## rhombohedral Al6 Fe2 Sc1 Zr3 (space group R3m)
r²SCAN results
total magnetic moment: 2.80 μB/formula unit

## tetragonal As1 Co2 F1 O4 (space group I4_1/amd)
r²SCAN+U results
total spin moment: 0.00 μB/formula unit

## Co3C (space group Pnma)
r²SCAN results
net magnetic moment: 3.93 μB/formula unit

## orthorhombic Pd5 Sc6 Tc1 (space group Cmmm)
PBEsol results
net moment: 0.00 μB per formula unit

## tetragonal Cs1 In9 Li2 Pt6 (space group P4/nmm)
r²SCAN results
magnetic moment: 0.00 μB per formula unit

## rhombohedral Be14 Cu3 Y2 (space group R3m)
PBE results
magnetic moment: 0.00 μB/formula unit

## C14 Laves phase ScTc2
r²SCAN results
net magnetic moment per formula unit: 0.00 μB

## orthorhombic As1 Ge1 La4 N1 (space group Cmcm)
r²SCAN+rVV10 results
total spin moment: 1.1 μB/formula unit

## W7Co4B7Te2 (space group Cm)
r²SCAN+rVV10 results
net moment: 0.00 μB per formula unit

## tetragonal Ca2 Ge1 N4 Si1 (space group I-42m)
r²SCAN results
magnetic moment: 0.00 μB/formula unit

## Li2RuSi3 (space group P63/mmc)
r²SCAN results
magnetic moment per formula unit: 0.00 μB

## monoclinic MnV2O6
LDA results
magnetic moment per formula unit: 5.00 μB